According to HSE, Cu5Zn4Te3O18 (space group C2/c) has a calculated direct band gap of 2.83 eV and a calculated band gap in the presence of spin-orbit coupling of 2.77 eV.
At the HSE level, PbCd2I6 (space group R-3) shows a calculated direct band gap of 3.55 eV.